Calculated properties

With r2SCAN+rVV10, we obtain for K2As2Se3S [P1] an enthalpy of formation of -0.70 eV/atom. Calculations on AuCu4 intermetallic [I4/m] with hybrid DFT (HSE06) yield an enthalpy of formation of -0.05 eV/atom. Calculations on barium copper silicide (Ba2CuSi) [R3m] with r2SCAN+rVV10 yield an enthalpy of formation of -0.31 eV/atom. With DFT-LDA, we obtain for Hg3STe2 [Cmc2_1] an enthalpy of formation of -0.19 eV/atom. With DFT (r2SCAN), we obtain for rhodium gallium germanide (Rh4Ga3Ge) [R3] an enthalpy of formation of -0.65 eV/atom. Calculations on Fr6I2Cl3 [C2/m] with r2SCAN+rVV10 yield an enthalpy of formation of -1.79 eV/atom. Calculations on La4N2Te2S [C2/m] with r2SCAN+rVV10 yield an enthalpy of formation of -2.04 eV/atom. Calculations on lanthanum magnesium nitride (La3MgN) [Pm-3m] with DFT (r2SCAN) yield an enthalpy of formation of -0.71 eV/atom. Calculations on Cu5In2 intermetallic [Cccm] with hybrid DFT (HSE06) (remark: doubtful: it includes the strain energy of another functional's geometry) yield an enthalpy of formation of -0.04 eV/atom. Calculations on KO [Cmce] with DFT (PBEsol) yield an enthalpy of formation of -1.13 eV/atom. In experiments on KO (Cmce), the formation enthalpy is -494.1 kJ/mol for K2O2, or -1.28 eV/atom (298.15 K). Calculations on BiSbO2S [P21/c] with r2SCAN+D4 yield an enthalpy of formation of -1.08 eV/atom. With DFT (r2SCAN), we obtain for niobium manganese phosphide (Nb2Mn12P7) [P-6] an enthalpy of formation of -0.60 eV/atom. Calculations on YRu3Te3O18 [R32] with DFT (r2SCAN) yield an enthalpy of formation of -1.23 eV/atom. Calculations on HgGe5Si2SbAs [Imm2] with DFT (r2SCAN) yield an enthalpy of formation of 0.07 eV/atom. Calculations on NbPd2 intermetallic [Immm] with DFT-LDA yield an enthalpy of formation of -0.48 eV/atom. Calculations on zinc-blende gallium monoarsenide with DFT (PBEsol) yield an enthalpy of formation of -0.32 eV/atom. Experimentally, it has a formation enthalpy of -71 kJ/mol (298 K). Calculations on ZrCuGa2 intermetallic [P4/mmm] with DFT (r2SCAN) yield an enthalpy of formation of -0.47 eV/atom. With DFT-LDA, we obtain for Zr2Fe intermetallic [Cmcm] (remark: doubtful: it includes the strain energy of another functional's geometry) an enthalpy of formation of -0.13 eV/atom. With rev-vdW-DF2, we obtain for AsGaO3 [P4mm] an enthalpy of formation of -1.38 eV/atom. Calculations on SrCa5SeTe5 [Cm] with PET-MAD-S 1.6+D3(BJ) (machine-learned potential) yield an enthalpy of formation of -2.04 eV/atom. With AM05, we obtain for strontium ruthenium oxide (Sr3RuO6) [R-3] (remark: doubtful: it includes the strain energy of another functional's geometry) an enthalpy of formation of -2.22 eV/atom. Calculations on niobium tungsten cobalt germanide (Nb3WCo2Ge3) [Amm2] with hybrid DFT (HSE06) (remark: doubtful) yield an enthalpy of formation of -0.34 eV/atom. Calculations on cesium hexaiodostannate(IV) [Fm-3m] with r2SCAN+D3 yield an enthalpy of formation of -1.08 eV/atom. With DFT (r2SCAN), we obtain for thulium nickel indium germanide (Tm4Ni2InGe4) [C2/m] an enthalpy of formation of -0.85 eV/atom. Calculations on YAu2Ga2 [I4/mmm] with optB88-vdW yield an enthalpy of formation of -0.56 eV/atom. With DFT (r2SCAN), we obtain for μ-Ta7Co6 an enthalpy of formation of -0.15 eV/atom. Calculations on wurtzite cadmium monoxide with DFT (r2SCAN) yield an enthalpy of formation of -1.18 eV/atom. As measured, CdO (fcc, Fm-3m) has a formation enthalpy of -258.2 kJ/mol (298 K). With DFT (PBEsol), we obtain for yttrium sulfide (Y5S7) [C2/m] an enthalpy of formation of -2.18 eV/atom. With DFT-LDA, we obtain for holmium hafnium germanide (HoHfGe) [P4/nmm] an enthalpy of formation of -0.71 eV/atom. Calculations on hafnium niobium phosphide (HfNbP2) [R3m] with optB88-vdW yield an enthalpy of formation of -1.03 eV/atom. Calculations on Mg3Ag12In intermetallic [P4/mmm] with DFT (r2SCAN) yield an enthalpy of formation of -0.11 eV/atom. With DFT-LDA, we obtain for Ca2Sn [Pnma] (remark: doubtful: it relaxed to a cell whose proportions differ from the given one's by over 8%) an enthalpy of formation of -0.72 eV/atom.